First-principles data

We ran r2SCAN shifted to the HSE06 gap on RbNaRe2O8 (space group C2/m) and found that its RI at 589 nm (close to the ab-plane normal) is 1.84, its refractive index along the b axis at 589 nm is 1.85 and its refractive index n at 8° from [100] (λ = 589 nm) is 1.86.

We ran r2SCAN shifted to the HSE06 gap on B3 Li6 O9 Y1 (space group P21/c) and found that its RI at 589 nm (24° from the c axis) is 1.59, its refractive index along the b axis at 589 nm is 1.65 and its refractive index n at 39° from [100] (λ = 589 nm) is 1.65.

When Al2 Ga1 O6 V1 (space group R3) is calculated with r2SCAN+U shifted to the HSE06 gap, the refractive index for 589 nm light polarised normal to the c axis is 1.92 and the refractive index nc at 589 nm is 1.88.

When Ag1 C2 N3 (space group P3121) is calculated with r2SCAN+rVV10 shifted to the HSE06 gap, the refractive index for 589 nm light polarised normal to the c axis is 1.79 and the refractive index nc at 589 nm is 2.51.

When CaRe3(OH)3S4·3H2O (space group P-3) is calculated with r2SCAN+rVV10 shifted to the HSE06 gap, the refractive index for 589 nm light polarised normal to the c axis is 2.54 and the refractive index nc at 589 nm is 2.49.

We ran r2SCAN shifted to the HSE06 gap on KLiPdF5 (space group C2/c) and found that its refractive index along the b axis at 589 nm is 1.58, its refractive index n at 28° from [100] (λ = 589 nm) is 1.58 and its RI at 589 nm (52° from the c axis) is 2.87.

We ran r2SCAN shifted to the HSE06 gap on InSbO4 (space group P21/c) and found that its RI at 589 nm (32° from the c axis) is 1.97, its refractive index along the b axis at 589 nm is 1.98 and its refractive index n at 53° from [100] (λ = 589 nm) is 2.04.

We ran r2SCAN+rVV10 shifted to the HSE06 gap on Cl4 K3 Tl1 (space group I4/mmm) and found that its refractive index for 589 nm light polarised normal to the c axis is 1.76 and its refractive index nc at 589 nm is 1.72.